Hf₄NbAl₃ (space group P4/mmm, tetragonal); r2SCAN; electric field gradient V_zz at Hf: -13.3 ×10²¹ V/m²; asymmetry parameter of the electric field gradient at Hf: 0.62; magnitude of C_Q(Hf): 1087 MHz; max. NQR freq. (Hf): 224 MHz; electric field gradient V_zz at Nb: 2.03 ×10²¹ V/m²; asymmetry parameter of the electric field gradient at Nb: 0.00
PdRhIrS₄ (space group Imma, orthorhombic); r2SCAN; electric field gradient V_zz at Rh: -3.76 ×10²¹ V/m²; asymmetry parameter of the electric field gradient at Rh: 0.08
ZrRuAl (space group Cmcm, orthorhombic); r2SCAN; per-atom electron population of the occupied Zr(4d) states: 2.9; band center ε_4d − E_F of occupied Zr states: -2.16 eV; per-atom electron population of the occupied Ru(4d) states: 7.5; band center ε_4d − E_F of occupied Ru states: -2.45 eV; per-atom electron population of the occupied Al(3p) states: 2.2; band center ε_3p − E_F of occupied Al states: -3.34 eV
ZnInPO (space group Pmc2₁, orthorhombic), -0.75% [100] uniaxial strain; r2SCAN; density of electronic states g(E) within roughly 0.2 eV on either side of the Fermi level: 0.049 states/eV per atom; ΔE vs. the undeformed cell: 0.356 meV/atom; uniaxial stress (tension positive): -0.801 GPa
Sr₄Mg₃Ag (space group P4/mmm, tetragonal), (110) face, 11.4 Å thick film; r2SCAN+rVV10; vacuum work function: 2.85 eV
C₁₂H₅N₁₈ (space group P1̄, triclinic); r2SCAN+rVV10 (remark: the magnetic order is undecided); maximum local moment m_max: 0.14 μ_B; μ_0M_s: 0.04 T; spin polarization ratio at the Fermi energy (absolute value): 98 %
NaLiPbGeS4 (space group I-4); r2SCAN+rVV10+SOC (remark: doubtful: the cell and its end members may not have kept one structure); ΔH_mix relative to Li₂PbGeS₄ (I4̄2m) and Na₂PbGeS₄ (I4̄2m): -1.862 meV/atom
Cu₂MgV₂O₈ (space group C2/m, monoclinic); r2SCAN; hole effective mass at 6° from the normal to the bc plane: 2.9 mₑ; hole effective mass along [010]: 4.5 mₑ; effective mass of holes at 6° to the c-axis: 7.2 mₑ
K₂GeF₂Cl₄ (space group I4/mmm, tetragonal); r2SCAN (remark: doubtful); directionally averaged hole effective mass (harmonic mean): 1.335 mₑ
Tl₂Ru₂O₇ pyrochlore, (110) face; r2SCAN; vacuum work function: 5.31 eV
HfZrC (space group F4̄3m, cubic); r2SCAN; atomic volume: 17.0 Å^3/atom
Ti₅Pb₃ (space group P6₃/mcm, hexagonal), uniaxial [0001] strain of +2.4%, laterally clamped; PET-OMat-S (machine-learned potential); ΔE vs. the undeformed cell: 5.852 meV/atom; uniaxial stress (tension positive): 3.797 GPa
Cs₇CaTe₅F₂₃ (space group P1̄, triclinic); HSE06; computed direct gap E_g^dir: 2.84 eV
SrCo(SeO₄)₂ (space group R3̄, rhombohedral); r2SCAN+U; atomic volume: 12.8 Å^3/atom
Pb₂Ge₂STe₃ (space group R3m, rhombohedral); SevenNet-0 (machine-learned potential) (remark: without LO-TO splitting); highest Γ-point phonon frequency: 199 1/cm
Sc₃CoPt₂ (space group Cmmm, orthorhombic); r2SCAN; mean atoms-in-molecules (AIM) basin volume for Sc: 10.3 Å³; mean atoms-in-molecules (AIM) basin volume for Co: 19.9 Å³; mean atoms-in-molecules (AIM) basin volume for Pt: 25.9 Å³
YCuAuIn (space group F4̄3m, cubic); r2SCAN; stiffness matrix element C11: 125 GPa; stiffness matrix element C12: 86.2 GPa; stiffness matrix element C44: 36.2 GPa
beta-TeO₃, electron carriers; HSE06+SOC; Seebeck coefficient at 600 K and a carrier concentration of 1e+18 cm⁻³: -502 uV/K; Seebeck coefficient at 600 K and a carrier concentration of 1e+19 cm⁻³: -307 uV/K; Seebeck coefficient at 600 K and a carrier concentration of 1e+20 cm⁻³: -132 uV/K
AlBN₂ (space group P3m1, trigonal), pressurized to 5 GPa; r2SCAN; lowest ω_opt(Γ) (< 0 if imaginary): 318.3 1/cm; κ_l,avg (300 K): 34.26 W/m·K; 300 K lattice thermal conductivity (LTC) transverse to the c axis: 27.68 W/m·K; κ_L along the c axis at 300 K: 47.44 W/m·K; orientation-averaged phonon thermal conductivity at 300 K for isotopically pure material: 34.58 W/m·K
Hf₂Pt₉Bi (space group P4/mmm, tetragonal); r2SCAN; CIE 1976 lightness: 80; CIELAB red-green coordinate a*: 1; b* (CIELAB color): -1; CIELAB chroma C*: 1
CsHg2Br4 (space group P1); r2SCAN+rVV10; distance to the convex hull: 54 meV/atom; atomisation energy per atom: 2.10 eV/atom; mass density: 5.51 g/cm^3; ΔH_f (incl. SOC): -0.931 eV/atom
NiO(100) covered by BaF₂(110); r2SCAN+rVV10 with HSE06 band edges; valence band offset E_v(film) − E_v(substrate): -3.87 eV; conduction band offset E_c(film) − E_c(substrate): 0.34 eV
Sm₂SCl₄ (space group C2/c, monoclinic); r2SCAN; per-atom electron population of the occupied Sm(5d) states: 1.6; per-atom electron population of the occupied S(3p) states: 4.7; occupied S 3p band centre relative to the VBM: -0.91 eV; per-atom electron population of the occupied Cl(3p) states: 5.4; occupied Cl 3p band centre relative to the VBM: -2.35 eV
Sr3BiAlO6 (space group P21/c); r2SCAN; F_vib(50 K): 55 meV/atom; F_vib(100 K): 53 meV/atom; F_vib(200 K): 41 meV/atom; F_vib(298 K): 20 meV/atom; F_vib(600 K): -80 meV/atom; F_vib(1000 K): -271 meV/atom
CaGeO₃ perovskite (space group Pnma, orthorhombic); r2SCAN; stiffness matrix element C44: 134 GPa; stiffness matrix element C55: 95.5 GPa; stiffness matrix element C66: 150 GPa
BiNiIn₂O₆ (space group R3, rhombohedral), temp. 300 K; r2SCAN+U; 50% thermal conductivity accumulation frequency: 39 1/cm; 90% thermal conductivity accumulation frequency: 121 1/cm
BaCaZnP₂ (space group Cmc2₁, orthorhombic), temp. 600 K; r2SCAN+rVV10; κ_L: 1.3 W/m·K; lattice thermal conductivity κ_l in the absence of isotopic disorder: 1.3 W/m·K; phonon thermal conductivity for a grain size of 100 nm: 1.1 W/m·K; lattice thermal diffusivity: 0.87 mm²/s; C_V: 1.54 MJ/(m³ K); heat-capacity-weighted anharmonic linewidth-to-frequency ratio in percent: 4.0
CaZn(SO₄)₂ (space group P3̄, trigonal); r2SCAN; formation energy: -1.93 eV/atom
TiAs₂O₇ (space group C2/c, monoclinic); r2SCAN; stiffness matrix element C46: 18.6 GPa
LaPd₂SnSb (space group P4/nmm, tetragonal); r2SCAN; per-atom electron population of the occupied Sn(5s) states: 1.4; band center ε_5s − E_F of occupied Sn states: -7.74 eV; per-atom electron population of the occupied Sn(5p) states: 2.7; band center ε_5p − E_F of occupied Sn states: -3.16 eV; per-atom electron population of the occupied Sb(5s) states: 1.5; band center ε_5s − E_F of occupied Sb states: -10.05 eV
P41212 TeO2(101) on Fm-3m GeTe(100); r2SCAN+rVV10; ideal work of separation (W_sep): 0.416 J m-2; smallest cross-interface atomic separation: 1.93 Å; interfacial dipole energy: -0.519 eV
CeTe (space group Fm3̄m, cubic); r2SCAN+rVV10; mean atoms-in-molecules (AIM) basin volume for Ce: 23.8 Å³; mean atoms-in-molecules (AIM) basin volume for Te: 41.9 Å³